Simulation summary

Q: What does LDA give for Y$_2$ScInN$_4$ (P4/mmm, tetragonal)?
A: The Voigt–Reuss–Hill shear modulus is 131.5 GPa, the aggregate Young's modulus Y (VRH) is 321.3 GPa, the elastic stiffness coefficient c$_{11}$ is 373.3 GPa, the elastic stiffness coefficient c$_{12}$ is 103.5 GPa, the elastic stiffness coefficient c$_{13}$ is 100.5 GPa and the elastic stiffness coefficient c$_{33}$ is 374.1 GPa.

Q: What does SevenNet-l3i5 (machine-learned potential) give for MgAl$_2$GeO$_6$ (R3, rhombohedral)?
A: The Voigt–Reuss–Hill shear modulus is 114.7 GPa, the aggregate Young's modulus Y (VRH) is 288.0 GPa, the elastic stiffness coefficient c$_{11}$ is 370.6 GPa, the elastic stiffness coefficient c$_{12}$ is 137.4 GPa, the elastic stiffness coefficient c$_{13}$ is 96.73 GPa and the elastic stiffness coefficient c$_{33}$ is 364.9 GPa.

Task: estimate the PET-OMat-S (machine-learned potential) result for Sr$_4$CdS$_5$ (I4/mmm, tetragonal).
Answer: Voigt–Reuss–Hill shear modulus 30.19 GPa, aggregate Young's modulus Y (VRH) 75.28 GPa, elastic stiffness coefficient c$_{11}$ 87.78 GPa, elastic stiffness coefficient c$_{12}$ 35.87 GPa, elastic stiffness coefficient c$_{13}$ 23.79 GPa and elastic stiffness coefficient c$_{33}$ 103.6 GPa

Task: estimate the PET-OMAD-S (machine-learned potential) result for KNaCdTe2 (I-4m2).
Answer: Voigt–Reuss–Hill shear modulus 4.63 GPa, aggregate Young's modulus Y (VRH) 12.78 GPa, elastic stiffness coefficient c$_{11}$ 37.25 GPa, elastic stiffness coefficient c$_{12}$ 9.33 GPa, elastic stiffness coefficient c$_{13}$ 8.75 GPa and elastic stiffness coefficient c$_{33}$ 33.42 GPa

Task: estimate the PBEsol result for BaAgBiSe$_3$ (P2$_1$/m, monoclinic).
Answer: Voigt–Reuss–Hill shear modulus 21.29 GPa, aggregate Young's modulus Y (VRH) 54.32 GPa, ν$_{VRH}$ 0.276, speed of sound (longitudinal, polycrystalline) 3.175 km/s, transverse elastic wave velocity in the polycrystal 1.767 km/s and Debye temperature derived from elastic moduli 192.8 K

Q: What does r2SCAN give for Hf$_2$ZrFe$_6$Al$_3$ (Immm, orthorhombic) (remark: doubtful)?
A: The Voigt–Reuss–Hill shear modulus is 47.09 GPa, the aggregate Young's modulus Y (VRH) is 124.0 GPa, the frequency of the highest optical mode at Γ in the computed cell is 303.4 cm^-1, the ν$_{VRH}$ is 0.316, the speed of sound (longitudinal, polycrystalline) is 4.639 km/s and the transverse elastic wave velocity in the polycrystal is 2.404 km/s.

Task: estimate the MACE-MPA-0 (machine-learned potential) result for CuAuAgIn (I$\bar{4}$m2, tetragonal).
Answer: Voigt–Reuss–Hill shear modulus 19.23 GPa, aggregate Young's modulus Y (VRH) 53.93 GPa, elastic stiffness coefficient c$_{11}$ 104.8 GPa, elastic stiffness coefficient c$_{12}$ 84.43 GPa, elastic stiffness coefficient c$_{13}$ 83.80 GPa and elastic stiffness coefficient c$_{33}$ 114.2 GPa

Q: What does PET-OMat-S (machine-learned potential) give for PdPt$_5$CoAl$_2$ (Fmm2, orthorhombic)?
A: The Voigt–Reuss–Hill shear modulus is 61.83 GPa, the aggregate Young's modulus Y (VRH) is 167.5 GPa, the frequency of the highest optical mode at Γ in the computed cell is 320.3 cm^-1, the alloy formation enthalpy from the Fmmm parent compounds Pd$_6$CoAl$_2$ and Pt$_6$CoAl$_2$ is 0.415 meV atom⁻¹, the ν$_{VRH}$ is 0.354 and the speed of sound (longitudinal, polycrystalline) is 4.259 km/s.

Task: estimate the PBEsol result for CdHg$_5$S$_4$Te$_2$ (P3m1, trigonal).
Answer: Voigt–Reuss–Hill shear modulus 14.09 GPa, aggregate Young's modulus Y (VRH) 38.72 GPa, elastic stiffness coefficient c$_{11}$ 71.15 GPa, elastic stiffness coefficient c$_{12}$ 44.05 GPa, elastic stiffness coefficient c$_{13}$ 37.78 GPa and elastic stiffness coefficient c$_{33}$ 80.17 GPa

Task: estimate the PET-OMAD-S (machine-learned potential) result for Mg$_3$BeSe$_4$ (P$\bar{4}$3m, cubic).
Answer: Voigt–Reuss–Hill shear modulus 20.54 GPa, aggregate Young's modulus Y (VRH) 54.44 GPa, frequency of the highest optical mode at Γ in the computed cell 437.3 cm^-1, alloy formation enthalpy from the F$\bar{4}$3m parent compounds MgSe and BeSe 38.39 meV atom⁻¹, ν$_{VRH}$ 0.325 and speed of sound (longitudinal, polycrystalline) 4.753 km/s

Task: estimate the PET-OMat-S (machine-learned potential) result for Sc3Ag2In (P4/mmm).
Answer: Voigt–Reuss–Hill shear modulus 30.11 GPa, aggregate Young's modulus Y (VRH) 79.49 GPa, elastic stiffness coefficient c$_{11}$ 94.22 GPa, elastic stiffness coefficient c$_{12}$ 61.14 GPa, elastic stiffness coefficient c$_{13}$ 64.70 GPa and elastic stiffness coefficient c$_{33}$ 92.01 GPa

Task: estimate the PET-OMat-S (machine-learned potential) result for Hf$_6$ScGaN (F$\bar{4}$3m, cubic).
Answer: Voigt–Reuss–Hill shear modulus 52.83 GPa, aggregate Young's modulus Y (VRH) 138.0 GPa, elastic stiffness coefficient c$_{11}$ 170.8 GPa, elastic stiffness coefficient c$_{12}$ 92.15 GPa, elastic stiffness coefficient c$_{44}$ 64.36 GPa and ν$_{VRH}$ 0.306

Task: estimate the SevenNet-0 (machine-learned potential) result for ordered RuSi$_{0.5}$Ge$_{0.5}$ (P2$_1$, monoclinic).
Answer: Voigt–Reuss–Hill shear modulus 35.21 GPa, aggregate Young's modulus Y (VRH) 94.02 GPa, ν$_{VRH}$ 0.335, speed of sound (longitudinal, polycrystalline) 3.987 km/s, transverse elastic wave velocity in the polycrystal 1.985 km/s and Debye temperature derived from elastic moduli 274.7 K

Q: What does PET-MAD-S 1.6 (machine-learned potential) give for Ga$_2$GeS (I$\bar{4}$2d, tetragonal)?
A: The Voigt–Reuss–Hill shear modulus is 31.08 GPa, the aggregate Young's modulus Y (VRH) is 79.90 GPa, the elastic stiffness coefficient c$_{11}$ is 86.70 GPa, the elastic stiffness coefficient c$_{12}$ is 52.23 GPa, the elastic stiffness coefficient c$_{13}$ is 45.72 GPa and the elastic stiffness coefficient c$_{33}$ is 97.34 GPa.

Task: estimate the MACE-MPA-0 (machine-learned potential) result for Li$_3$Al$_2$GaO$_6$ (Cm, monoclinic).
Answer: Voigt–Reuss–Hill shear modulus 43.78 GPa, aggregate Young's modulus Y (VRH) 112.1 GPa, frequency of the highest optical mode at Γ in the computed cell 850.6 cm^-1, alloy formation enthalpy from the R3m parent compounds LiAlO$_2$ and LiGaO$_2$ -5.927 meV atom⁻¹, ν$_{VRH}$ 0.281 and speed of sound (longitudinal, polycrystalline) 6.797 km/s

Q: What does PBEsol give for Ag$_2$SnSe$_2$Te (Cmc2$_1$, orthorhombic)?
A: The Voigt–Reuss–Hill shear modulus is 12.72 GPa, the aggregate Young's modulus Y (VRH) is 35.11 GPa, the ν$_{VRH}$ is 0.380, the speed of sound (longitudinal, polycrystalline) is 3.315 km/s, the transverse elastic wave velocity in the polycrystal is 1.458 km/s and the Debye temperature derived from elastic moduli is 160.1 K.

Task: estimate the PBEsol result for Zr$_2$PtPdSi$_2$ (Pmn2$_1$, orthorhombic).
Answer: Voigt–Reuss–Hill shear modulus 105.4 GPa, aggregate Young's modulus Y (VRH) 266.6 GPa, ν$_{VRH}$ 0.264, speed of sound (longitudinal, polycrystalline) 5.947 km/s, transverse elastic wave velocity in the polycrystal 3.367 km/s and Debye temperature derived from elastic moduli 441.7 K

Q: What does PBEsol give for CuAl$_2$SbSe$_2$ (I$\bar{4}$m2, tetragonal)?
A: The Voigt–Reuss–Hill shear modulus is 27.71 GPa, the aggregate Young's modulus Y (VRH) is 72.69 GPa, the elastic stiffness coefficient c$_{11}$ is 112.2 GPa, the elastic stiffness coefficient c$_{12}$ is 30.66 GPa, the elastic stiffness coefficient c$_{13}$ is 51.89 GPa and the elastic stiffness coefficient c$_{33}$ is 86.22 GPa.

Q: What does PBEsol give for NaCaTlGe (F$\bar{4}$3m, cubic)?
A: The Voigt–Reuss–Hill shear modulus is 22.91 GPa, the aggregate Young's modulus Y (VRH) is 56.75 GPa, the elastic stiffness coefficient c$_{11}$ is 65.36 GPa, the elastic stiffness coefficient c$_{12}$ is 21.60 GPa, the elastic stiffness coefficient c$_{44}$ is 23.62 GPa and the ν$_{VRH}$ is 0.239.

Task: estimate the PBEsol result for Li$_2$HgGeS$_2$Te$_2$ (Fmm2, orthorhombic).
Answer: Voigt–Reuss–Hill shear modulus 12.99 GPa, aggregate Young's modulus Y (VRH) 34.30 GPa, ν$_{VRH}$ 0.320, speed of sound (longitudinal, polycrystalline) 3.135 km/s, transverse elastic wave velocity in the polycrystal 1.612 km/s and Debye temperature derived from elastic moduli 183.4 K

Task: estimate the MEAM (force field) result for Co$_5$Al$_6$ (Immm, orthorhombic).
Answer: Voigt–Reuss–Hill shear modulus 97.63 GPa, aggregate Young's modulus Y (VRH) 238.8 GPa, ν$_{VRH}$ 0.223, speed of sound (longitudinal, polycrystalline) 7.051 km/s, transverse elastic wave velocity in the polycrystal 4.211 km/s and Debye temperature derived from elastic moduli 597.6 K